First-principles data

crystal; theory; interfacial distance [Å]
CoAl(110) in contact with Sr-terminated orthorhombic perovskite-structured SrHfO3(010); r²SCAN+rVV10; 2.68
Ag(001) in contact with orthorhombic perovskite-structured LaScO3(100); r²SCAN+rVV10; 2.27